First-principles data

Al₂Au₃ (space group I4/mmm, No. 139) was studied in r²SCAN, where its unit cell volume (Z = 2) equals 164.7 Å³.
PtTi₅ (space group Cmmm, No. 65) was studied in PBEsol, where its unit cell volume equals 191.2 Å³ and its number of atoms in the cell equals 12.
Mo₃Nb₂Ta (space group P2/m, No. 10) was studied in r²SCAN, where its unit cell volume equals 100.2 Å³ and its number of formula units Z equals 1.
Within HSE06, delafossite CoPtO₂ is found to have a unit cell volume (hexagonal axes, Z = 3) of 121.8 Å³.
Within r²SCAN, W₂MgC₃ (space group C2/m, No. 12) is found to have a unit cell volume of 249.8 Å³ and a number of formula units Z of 4.
Sc6TeS4 (space group C2/m) was studied in HSE06, where its unit cell volume (Z = 2) equals 432.8 Å³.
MnSe₂ (space group Pnnm, No. 58) was studied in r2SCAN+rVV10, where its unit cell volume (Z = 2) equals 131.6 Å³.
Ga₇Co₁₆Ti₈C₂ (space group I4/mmm, No. 139) was studied in r²SCAN, where its unit cell volume (Z = 2) equals 776.8 Å³.
Al₂CuCo (space group P2₁, No. 4) was studied in PET-OMat-S (machine-learned potential), where its unit cell volume equals 101.6 Å³ and its number of atoms in the cell equals 8.
BaSrGa (space group F-43m) was studied in MS-B86bl, where its unit cell volume equals 519.0 Å³ and its number of atoms in the cell equals 12.
Within PET-OMat-S+D3(BJ) (machine-learned potential), ScBrI2 (space group Cm) is found to have a unit cell volume of 328.8 Å³ and a number of atoms in the cell of 8.
Within r2SCAN+rVV10, Sm₁₀Te₁₉ (space group P4₂/n, No. 86) is found to have a unit cell volume of 1757 Å³ and a number of atoms in the cell of 58.
Within r²SCAN, AgK₃Te (space group P6₃/m, No. 176) is found to have a unit cell volume of 395.9 Å³, a number of atoms in the cell of 10 and a volume per atom of 39.59 Å³.
Within rev-vdW-DF2, Sb6S2Te7 (space group C2/m) is found to have a unit cell volume of 931.2 Å³ and a number of atoms in the cell of 30.
Within EAM (force field), Au₅Ni (space group C2/m, No. 12) (remark: doubtful: it relaxed to a cell whose proportions differ from the given one's by over 8%) is found to have a unit cell volume of 193.0 Å³ and a number of formula units Z of 2.
Ag2AuTeSe3Br (space group Cm) was studied in r²SCAN, where its unit cell volume equals 450.2 Å³ and its number of atoms in the cell equals 16.
Within PBEsol, AlTaB (space group Cmcm, No. 63) is found to have a unit cell volume of 148.3 Å³ and a number of atoms in the cell of 12.
Within r²SCAN, TiK₂Br₄I₂ (space group C2/m, No. 12) is found to have a unit cell volume of 628.4 Å³ and a number of formula units Z of 2.
Within r²SCAN, Co₂Hf₆N (space group P2₁/c, No. 14) is found to have a unit cell volume (Z = 2) of 311.9 Å³ and a volume per atom of 17.33 Å³.
Na2InAsIBr5 (space group P1) was studied in r²SCAN, where its unit cell volume (10 atoms) equals 328.8 Å³.
Ga₄InBa₃ (space group C2/m, No. 12) was studied in r²SCAN, where its unit cell volume equals 500.5 Å³ and its number of atoms in the cell equals 16.
MoPtSe4 (space group P-6m2) was studied in vdW-DF-cx, where its unit cell volume equals 123.3 Å³ and its number of atoms in the cell equals 6.
Within MACE-MPA-0 (machine-learned potential), Al₂AgAu₂Ca (space group P-3m1, No. 164) is found to have a unit cell volume of 119.7 Å³ and a number of atoms in the cell of 6.
CoSiP₃ (space group P2₁, No. 4) was studied in r²SCAN, where its unit cell volume (Z = 2) equals 146.9 Å³.
Ta₂Cs₃As₄O₁₂I (space group R-3, No. 148) was studied in r²SCAN, where its unit cell volume (hexagonal axes) equals 1408 Å³ and its number of atoms in the cell equals 66.
Bi₂Sr₂O₇ (space group Imma, No. 74) was studied in PBEsol, where its unit cell volume (Z = 4) equals 663.2 Å³.
Within HSE06, RbAgPo (space group P4/nmm) is found to have a unit cell volume of 214.8 Å³ and a number of formula units Z of 2.
Ga₄NPAs₂ (space group P-4m2, No. 115) was studied in r²SCAN, where its unit cell volume equals 150.8 Å³ and its number of formula units Z equals 1.
Cu₂CoTi (space group Pmmm, No. 47) was studied in PBE, where its unit cell volume (4 atoms) equals 50.04 Å³.
HgAg₂Se₂ (space group C2/m, No. 12) was studied in r²SCAN, where its unit cell volume (10 atoms) equals 259.7 Å³ and its volume per atom equals 25.97 Å³.
InB₃N₃P (space group Pmm2, No. 25) was studied in PET-OMat-S+D3(BJ) (machine-learned potential), where its unit cell volume (Z = 1) equals 100.8 Å³.
Pb₂Pd (space group Fm-3m, No. 225) was studied in r2SCAN+rVV10, where its unit cell volume equals 301.1 Å³ and its number of formula units Z equals 4.